First-principles data

We ran r2SCAN with HSE06 band edges on a Ta-on-Ca antisite (TaCa) in monoclinic CaTa2O(P4O13)(P2O7) (C2/m, #12) (optimal growth conditions for forming the defect) (remark: further charges may be stable) and found that its E_form (EF at midgap) is -2.06 eV.
We ran r²SCAN on tetragonal V3MnRu2 (P4/mmm, #123) and found that its magnetization M is 0.2 μ_B/atom.
When La on Si's site in amorphous Si3N4 (mean over sites, Fermi level at the valence band's top, against double hcp La and Si) is calculated with r²SCAN (remark: the same calculation in HSE06 failed its lab check in oxides; a learned potential made the glass), the E_f (q = 0) is 3.01 eV and the E_f (q = -1) is 3.33 eV.
We ran r2SCAN and HSE06 on CuNb2O6 (C2/m) and found that its ε_inf is 4.53, its refractive index is 2.13, its birefringence Δn is 0.138, its sub-gap reflectivity R is 0.130, its electronic polarisability is 14.0 Å³ per formula unit and its highest polar longitudinal optical phonon frequency is 911 cm⁻¹.
We ran r2SCAN+rVV10 on orthorhombic MnGaSe3 (Cmc2_1, #36) (for T = 600 K) and found that its median velocity of phonons carrying heat along the worst-conducting direction is 1.1 km/s and its median lifetime of the phonons responsible for heat conduction along the hardest heat-flow direction is 17 ps.
We ran r²SCAN on Ni6SnTeSe (I4mm) and found that its d(log moment)/d(log volume) is 4.85 and its bulk modulus (K) is 129 GPa.
When rhombohedral TiVC (R-3m, #166) is calculated with GGA-PBEsol, the calculated Eg is 0.0 eV.
When VMoS3Se (P1) is calculated with PBEsol+DMFT, the calculated Eg is 0.0 eV.
When orthorhombic BaCaMgSb2 (Cmc2_1, #36) is calculated with r2SCAN and r2SCAN+rVV10, the total (electronic + ionic) dielectric constant is 17.
When Ba2Mg2As2O (P63/mmc) (at 600 K) is calculated with r2SCAN+rVV10, the median MFP of heat-carrying phonons is 15 nm, the median vg (heat carriers) is 2.0 km/s and the median lifetime of the phonons responsible for heat conduction is 7.0 ps.
We ran r²SCAN on Sr2Ru3O10 (P1) (remark: the magnetic order is undecided) and found that its maximum on-site magnetic moment is 1.41 Bohr magnetons, its μ_0M_s is 0.10 T and its energy change from FM to the most stable non-FM ordering is -119.4 meV per magnetic atom.
When Zr0.67Co0.27Ni0.06 metallic glass is calculated with r²SCAN (remark: a learned potential made the glass), the mass density ρm is 7.132 g/cm^3, the average coordination number Z is 12.37, the mean bond distance is 2.999 angstrom and the ΔEf is -0.083 eV atom⁻¹.
We ran HISS on tetragonal ZnAl2Se4 (P-42m, #111) (uniaxially strained by +0.75% along [110]) and found that its calculated Eg is 3.5 eV. Experiment gives unstrained ZnAl2Se4 (I-4) a band gap of 3.5 eV (single crystal, 298 K).
When hexagonal C6O3N6 (P6_3/m, #176) is calculated with r2SCAN+rVV10 shifted to the HSE06 gap, the static index of refraction (electronic only) is 1.94, the ε_inf is 3.77, the RI at 589 nm is 2.04, the zero-frequency electronic birefringence Δn(0) is 0.726, the birefringence at 589 nm is 0.844 and the V-number is 12.
We ran r2SCAN+rVV10 on a GaP(110)/Rb2S3(100) junction and found that its work of separation is 0.64 J m-2, its minimum atom–atom distance between film and substrate is 2.39 angstrom and its interface dipole is 1.12 eV.
When monoclinic MgNiIn (P2_1/m, #11) is calculated with r²SCAN, the (ρλ)_max (worst transport axis) is 21.2 ×10⁻¹⁶ Ω m².